A15 AlV3 was studied in HISS, where its D(E) averaged from about 0.4 eV below to about 0.4 eV above EF equals 0.563 states/eV per atom, its degree of spin polarisation around EF equals -35.45 % and its maximum site-projected spin moment equals 0.611 μ_B. Within MS1, HfTi4Mo3Si8 [Pmm2] is found to have a D(E) averaged from about 0.4 eV below to about 0.4 eV above EF of 0.503 states/eV per atom.